Within r2SCAN+rVV10, Mo-terminated Mo3Si(001) with a Na(110) overlayer is found to have a work of separation W_sep of 1.31 J m-2, a work of adhesion (lesser of the work of separation and twice the metal surface energy) of 0.53 J m-2, a wetting angle θ of 0 deg and an interfacial distance of 2.07 Å.

a Cmce BaSiN2(010)/P-3m1 SrMg2Bi2(10-11) junction was studied in r2SCAN+rVV10, where its work of separation W_sep equals 0.747 J m-2, its minimum distance across the interface d_min equals 2.15 Å and its potential step due to the interface dipole equals -2.39 eV.

a P41212 Ti5Si4(001)/P4/nmm BaHCl(001) junction was studied in r2SCAN+rVV10 (remark: this method failed a lab check: work of separation), where its work of separation W_sep equals 0.59 J m-2.

Fm-3m PbF2(110) on P3121 BeF2(10-11) was studied in r2SCAN+rVV10, where its work of separation W_sep equals 0.850 J m-2 and its minimum distance across the interface d_min equals 1.50 Å.

Within r2SCAN+rVV10, a F-43m CuI(110)/I-42d CuInS2(101) junction is found to have an ideal work of separation of 0.56 J m-2, a closest atomic contact across the interface of 2.16 Å and an interface dipole barrier of -0.04 eV.

Within r2SCAN+rVV10, a P-3m1 TiTe2(0001)/F-43m BeS(110) junction (remark: this method failed a lab check: work of separation) is found to have a work of separation W_sep of 0.219 J m-2.

P63/mmc MoTe2(0001) on Pnma LaYO3(110) was studied in r2SCAN+rVV10, where its work of separation W_sep equals 0.340 J m-2, its minimum distance across the interface d_min equals 3.36 Å and its potential step due to the interface dipole equals 0.729 eV.

NiSi2(110) with a Ga(010) overlayer was studied in r2SCAN+rVV10, where its work of separation W_sep equals 2.05 J m-2, its work of adhesion (lesser of the work of separation and twice the metal surface energy) equals 2.05 J m-2, its wetting angle θ equals 57 deg and its interfacial distance equals 2.14 Å.